Crystal; Symmetry; Method; Rigidity modulus [GPa]; Modulus of elasticity [GPa]
orthorhombic Br8Cl3Cu4Rb4; #65; r2SCAN+rVV10; 15; 40
rhombohedral Al3FeO6; #146; r2SCAN+U; 139; 351
tetragonal Ge2HoRu2; #139; DFT-PBE; 57; 150
monoclinic CrMoO4; #12; DFT-PBE; 117; 300
TmNi2Be3; P6/mmm; DFT-PBE; 63.1; 162
tetragonal AgTe2Y; #113; r2SCAN+rVV10; 23; 59
rhombohedral cadmium metastannate; -; DFT-r2SCAN; 49; 134
orthorhombic Co2O6RbTe; #40; r2SCAN+rVV10; 30; 78
tetragonal B2Co2Y; #139; DFT-r2SCAN; 114.6; 276
orthorhombic LaPt2; #65; DFT-PBE; 14.5; 41
LaRuPH; P4/nmm; DFT-r2SCAN; 71; 173
Sr2SnS4; Ama2; r2SCAN+rVV10; 19; 50
hexagonal N2TaV; #194; DFT-r2SCAN; 196; 483
monoclinic Ag9Au4Li3Te8; #5; r2SCAN+rVV10; 14; 38
tetragonal AlGaGeTi; #119; DFT-r2SCAN; 76; 187
orthorhombic sodium tetrafluoroborate; #31; DFT-r2SCAN; 12; 30
UNBr; P4/nmm; r2SCAN+rVV10; 38; 91
orthorhombic Ni2ScZr; #38; DFT-r2SCAN; 35; 96
half-Heusler LuPtBi; F-43m; DFT-r2SCAN; 47; 122
K2AgBi; Cmcm; r2SCAN+rVV10; 9.4; 24.3
Ag2HgSnSe4; Pc; r2SCAN+rVV10; 11; 30
trigonal Bi2CaMn2; #164; DFT-r2SCAN; 23.3; 59
rhombohedral CuPdPt; #160; DFT-r2SCAN; 68; 183
rhombohedral Ba2IrSe6Ta; #148; r2SCAN+rVV10; 22; 60